Simulation summary

When spinel cobalt gallate (temperature: 300) is calculated with Boltzmann equation in PBEsol, the PBEsol-BTE average phonon linewidth normalized by frequency at room temperature is 1.64 % and the relative contribution of phonon coherences to the lattice thermal conductivity at room temperature (BTE, PBEsol) is 2.94 %.